First-principles data

| Formula | Symmetry | Functional | Result | measured |
|---|---|---|---|---|
| RbNp(SO<sub>4</sub>)<sub>2</sub> | P2<sub>1</sub>/c, no. 14 | DFT (r2SCAN) | energy above the ground-state hull 0.0 meV per atom; cohesive energy 5.01 eV per atom; ρ 4.94 g/cm³; formation energy with SOC -2.177 eV per atom | - |
| AgCu<sub>2</sub>PuCl<sub>8</sub> | P-1, no. 2 | r2SCAN+rVV10 | energy above the ground-state hull 62 meV per atom; cohesive energy 3.43 eV per atom; ρ 4.32 g/cm³; formation energy with SOC -1.298 eV per atom | - |
| hexagonal Tl2ThF6 | P-62m | DFT (r2SCAN) | energy above the ground-state hull 0.0 meV per atom; cohesive energy 5.06 eV per atom; ρ 7.98 g/cm³; formation energy with SOC -3.309 eV per atom | - |
| La2Si2O7 | C2/m | DFT (r2SCAN) | energy above the ground-state hull 62 meV per atom; cohesive energy 6.80 eV per atom; ρ 4.58 g/cm³ | La2Si2O7 (monoclinic, P21/c): density 4.85 g/cm³ |
| CsRbNa<sub>2</sub>Br<sub>4</sub> | P2/m, no. 10 | r2SCAN+rVV10 | energy above the ground-state hull 52 meV per atom; cohesive energy 3.08 eV per atom; ρ 3.60 g/cm³ | - |
| Ca<sub>3</sub>PbBr<sub>8</sub> | P6<sub>3</sub>mc, no. 186 | r2SCAN+rVV10 | energy above the ground-state hull 18 meV per atom; cohesive energy 3.77 eV per atom; ρ 3.91 g/cm³; formation energy with SOC -1.943 eV per atom | - |
| C<sub>8</sub>H<sub>15</sub>N<sub>3</sub>S | P-1, no. 2 | r2SCAN+rVV10 | energy above the ground-state hull 135 meV per atom; cohesive energy 4.35 eV per atom; ρ 1.33 g/cm³ | - |
| CdVI<sub>4</sub> | C2/m, no. 12 | r2SCAN+U+rVV10 | energy above the ground-state hull 2 meV per atom; ρ 5.41 g/cm³; formation energy with SOC -0.723 eV per atom | - |